Computed values

AgCu2F6 (space group C2/m)
functional: r²SCAN
Pugh's ratio B/G: 3.80
longitudinal speed of sound: 4.29 km/s
transverse speed of sound: 1.89 km/s
average sound speed v_avg: 2.14 km/s
Debye characteristic temperature: 272 K
minimum lattice thermal conductivity: 0.82 W/m·K

Sr3CaCu2O6 (space group Cm)
functional: r²SCAN
Pugh's ratio B/G: 1.79
longitudinal speed of sound: 6.11 km/s
transverse speed of sound: 3.46 km/s
average sound speed v_avg: 3.85 km/s
Debye characteristic temperature: 475 K
minimum lattice thermal conductivity: 1.2 W/m·K

RuP3O9 (space group P-1)
functional: r²SCAN
Pugh's ratio B/G: 0.83
longitudinal speed of sound: 4.68 km/s
transverse speed of sound: 3.19 km/s
average sound speed v_avg: 3.48 km/s
Debye characteristic temperature: 429 K
minimum lattice thermal conductivity: 1.1 W/m·K

Ca2ScPt3Si4 (space group P-4m2)
functional: r²SCAN
remark: metallic, and in good metals electrons carry most of the heat
Pugh's ratio B/G: 2.95
longitudinal speed of sound: 4.79 km/s
transverse speed of sound: 2.31 km/s
average sound speed v_avg: 2.60 km/s
Debye characteristic temperature: 294 K
minimum lattice thermal conductivity: 0.75 W/m·K